First-principles data

- PtSeTe in No. 11: r²SCAN+rVV10 cell volume 137.8 Å³, number of atoms in the cell 6
- AsF6K2Rb in No. 225: DFT-LDA cell volume 736.7 Å³, number of atoms in the cell 40
- Ba2NiGe in R3m: r²SCAN+rVV10 cell volume (hexagonal axes, 12 atoms) 423.4 Å³
- Al3La5Ni2 in No. 63: GGA-PBE cell volume (Z = 4) 1025 Å³
- InLa12Ru6 in No. 204: r2SCAN meta-GGA cell volume (Z = 2) 1102 Å³
- Pt4S3Se3Te2 in No. 8: r²SCAN+D3(BJ) cell volume 501.8 Å³, number of formula units Z 2
- Ti3P-type SiTa3: r2SCAN meta-GGA cell volume (32 atoms) 537.0 Å³, volume per atom 16.78 Å³
- As2InTl in No. 123: DFT-LDA cell volume 95.40 Å³, number of atoms in the cell 4, volume per atom 23.85 Å³